Calculated properties

| crystal | symmetry | method | remark | magnetic moment [μB/formula unit] |
|---|---|---|---|---|
| tetragonal Sc$_3$RhCo$_2$ | P4/mmm | N12 | - | 0.00 |
| monoclinic Ca$_5$Pb$_2$GaBr$_{16}$ | Cm | HSEsol | - | 0.00 |
| KBaSb | F-43m | r²SCAN | - | 0.00 |
| cubic WCo$_2$Al | Fm$\bar{3}$m | GGA-PBEsol | - | 1.81 |
| hurlbutite (CaBe$_2$(PO$_4$)$_2$) | - | r²SCAN | - | 0.00 |
| orthorhombic TlCuSe | Cmcm | r²SCAN+rVV10 | - | 0.00 |
| orthorhombic Mg$_2$Ag$_5$Sn | Pbam | MS2 | - | 0.00 |
| monoclinic KGaSe$_2$ | C2/c | r²SCAN+rVV10 | - | 0.00 |
| uranium rhodium germanide (URh2Ge2) | P4/nmm, no. 129 | r²SCAN | not the ground state | 2.65 |
| Mg7Hg7ZnTcSe8S8 | No. 6 | r²SCAN+rVV10 | - | 0.00 |
| rhombohedral Sr$_2$NiSi | R3m | r²SCAN | the magnetic order is undecided | 0.13 |
| AgTiVS4 | Imma | r²SCAN | - | 0.00 |
| hexagonal NbVS$_4$ | P$\bar{6}$m2 | GGA-PBE | another spin order may be lower | 0.92 |
| NiAs-type PtBi | P63/mmc | r²SCAN+rVV10 | - | 0.00 |
| PbFCl-type NdSF | - | HLE17 | other calculations of this phase find no net moment | 3.0 |
| cubic iron aluminate (FeAl$_2$O$_4$) | Fd$\bar{3}$m | GGA-PBEsol | - | 0.00 |